Q: What does r2SCAN give for Ca2NiAl3 (space group R-3m, no. 166)?
A: The nearest neighbours (Ni–Al) is 2.72 Å and the nearest neighbours (Ca–Al) is 3.17 Å.

Task: estimate the r²SCAN + SOC result for stannite Cu2HgSnSe4 (space group I-42m, no. 121) (remark: The undoped crystal's own electrons and holes change the coefficient by 10 μV/K or more up to 10¹⁹ per cm³ at 300 K, up to 10²⁰ at 600 K and up to 10²⁰ at 900 K, and the second set's often at heavier doping and lower temperature too. Those values, of which some even have their sign reversed, hang on the gap, and on giving electrons and holes the same relaxation time. r2SCAN can close a real gap).
Answer: undoped Seebeck coefficient (a, 300 K) -58 μV/K, undoped Seebeck coefficient (a, 600 K) -76 μV/K, undoped Seebeck coefficient (a, 900 K) -73 μV/K, undoped Seebeck coefficient (c, 300 K) -62 μV/K, undoped Seebeck coefficient (c, 600 K) -72 μV/K and undoped Seebeck coefficient (c, 900 K) -72 μV/K